At the r2SCAN+rVV10 level, HfP2O6F2 in P-3m1 shows an isochoric specific heat at 298 K of 0.484 J/(g K). According to r2SCAN, Gd(SeO3)Cl in Pnma has an isochoric specific heat at 298 K of 0.380 J/(g K).